Task: estimate the MACE-MPA-0 (machine-learned potential) result for the La-Zn compound LaZn2 (Imma).
Answer: cell volume V 273.0 Å³, number of formula units Z 4 and volume per atom 22.75 Å³

Task: estimate the GGA-PBE result for Cs2Au2Br3Cl3 (Fmm2).
Answer: unit-cell volume 1405 Å³ and number of atoms in the cell 40

Task: estimate the GGA-PBEsol result for rock-salt BaS (Fm-3m).
Answer: volume of the unit cell (8 atoms) 255.2 Å³

Q: What does MS0 give for Mg4Hf3ZrRh4Ga4 (P-43m)?
A: The cell volume V is 265.6 Å³ and the number of atoms in the cell is 16.

Task: estimate the GGA-PBE result for Ti3Cr2N5 (C2/m).
Answer: unit cell volume 187.2 Å³ and number of atoms in the cell 20

Q: What does r2SCAN+rVV10 give for the rubidium yttrium neptunium telluride Rb3Y2NpTe6 (C2/m)?
A: The unit cell volume is 899.5 Å³, the number of atoms in the cell is 24 and the volume per atom is 37.48 Å³.

Task: estimate the r²SCAN result for the barium copper germanide BaCu9Ge4 (I4/mcm).
Answer: unit-cell volume (Z = 4) 821.5 Å³

Q: What does MACE-MPA-0 (machine-learned potential) give for LaSiGeNbO8 (I-4m2)?
A: The volume of the conventional unit cell is 307.5 Å³, the number of formula units Z is 2 and the volume per atom is 12.81 Å³.

Q: What does r²SCAN give for Mg2SnGeSe6 (R3)?
A: The volume of the conventional unit cell (hexagonal axes) is 707.2 Å³, the number of formula units Z is 3 and the volume per atom is 23.57 Å³.

Q: What does PET-MAD-S 1.6 (machine-learned potential) give for the zirconium iridium silicide ZrIrSi (P-62m)?
A: The unit-cell volume is 149.4 Å³ and the number of atoms in the cell is 9.

Task: estimate the r²SCAN result for BiSbOS2 (Cm).
Answer: unit cell volume 466.3 Å³ and number of atoms in the cell 20

Task: estimate the r2SCAN+U+rVV10 result for the mercury nickel fluoride Hg2NiF8 (C2/m).
Answer: cell volume V 280.5 Å³ and number of atoms in the cell 22

Q: What does GGA-PBEsol give for tetragonal CsAuI3 perovskite (I4/mmm)?
A: The volume of the conventional unit cell (Z = 4) is 791.4 Å³.

Task: estimate the r2SCAN+rVV10 result for half-Heusler MgCuSb (F-43m).
Answer: unit cell volume 234.1 Å³ and number of formula units Z 4

Task: estimate the r2SCAN+U result for FeAuF6 (R-3).
Answer: unit-cell volume (hexagonal axes, Z = 3) 322.8 Å³

Q: What does r2SCAN+rVV10 give for TlAuI3 (C2/m)?
A: The conventional cell volume (20 atoms) is 752.6 Å³.